DFT results

Eu3NbO6 [P21/c] / r2SCAN / bulk modulus: 139 GPa
Mg$_{3}$FeCr$_{8}$O$_{16}$ [P1] / r2SCAN+U / bulk modulus: 188 GPa
Mg3PN [Pnma] / r2SCAN / bulk modulus: 96 GPa
Ru$_{6}$ZnSi [P4/mmm] / PBEsol / bulk modulus: 286 GPa
BAlPSb [Fmm2] / PET-OMat-S (machine-learned potential) / bulk modulus: 83 GPa
SbAsTe3 [P21/m] / r2SCAN+rVV10 / bulk modulus: 29 GPa
kagome metal CsTi$_{3}$Bi$_{5}$ / PBE / bulk modulus: 22 GPa
Lu$_{4}$Ru$_{7}$Ge$_{6}$ [Im$\bar{3}$m] / r2SCAN / bulk modulus: 165 GPa
CrIr$_{2}$MoO$_{10}$ [P1] / r2SCAN / bulk modulus: 158 GPa
Ga$_{4}$HCl$_{6}$ [Pmn2$_{1}$] / r2SCAN+rVV10 / bulk modulus: 17 GPa
Pt$_{5}$Ni [Pm] / EAM (force field) / bulk modulus: 245 GPa
C$_{7}$H$_{3}$F$_{2}$As [P2$_{1}$/m] / r2SCAN+D3(BJ) / bulk modulus: 8 GPa
Nb$_{4}$VSn$_{2}$ [R$\bar{3}$m] / SevenNet-0 (machine-learned potential) / bulk modulus: 139 GPa
zinc-blende indium bismuthide / r2SCAN+rVV10 / bulk modulus: 38 GPa
BaPd$_{3}$Si [Imma] / r2SCAN / bulk modulus: 94 GPa
ScWN3 [Pm] / PBEsol / bulk modulus: 155 GPa
La$_{3}$AuSiS$_{7}$ [P6$_{3}$] / r2SCAN / bulk modulus: 68 GPa
potassium dimolybdate (K$_{2}$Mo$_{2}$O$_{7}$) [P$\bar{1}$] / r2SCAN / bulk modulus: 33 GPa
TaV$_{3}$Rh$_{4}$ [I4/mmm] / PET-OMat-S (machine-learned potential) / bulk modulus: 213 GPa
NiTi$_{2}$O$_{5}$ [Cmcm] / r2SCAN / bulk modulus: 187 GPa
Nb$_{2}$AlN [P6$_{3}$/mmc] / PET-OMat-S (machine-learned potential) / bulk modulus: 183 GPa
bismuth germanate (Bi$_{4}$Ge$_{3}$O$_{12}$) [I$\bar{4}$3d] / BEEF-vdW / bulk modulus: 45 GPa
Ag$_{2}$MgGeTe$_{4}$ [I$\bar{4}$2m] / r2SCAN+rVV10 / bulk modulus: 45 GPa
CaLaFeVO$_{6}$ [Pc] / r2SCAN+U / bulk modulus: 183 GPa
ZrCoSi$_{2}$ [Immm] / r2SCAN / bulk modulus: 168 GPa
Zr$_{2}$Ni$_{3}$Si$_{4}$ [Cmce] / r2SCAN / bulk modulus: 184 GPa
Ca2CuGe2 [C2/m] / r2SCAN / bulk modulus: 61 GPa
MnPt$_{5}$Zn$_{6}$ [Cmmm] / r2SCAN / bulk modulus: 173 GPa
TiP-type molybdenum monocarbide / r2SCAN+rVV10 / bulk modulus: 354 GPa
C12H16Cl4N2O6Pd [P-1] / r2SCAN+rVV10 / bulk modulus: 19 GPa
Y$_{2}$Rh$_{4}$PtB$_{4}$ [Fmmm] / r2SCAN / bulk modulus: 198 GPa
perovskite GdVO$_{3}$ / r2SCAN+U / bulk modulus: 194 GPa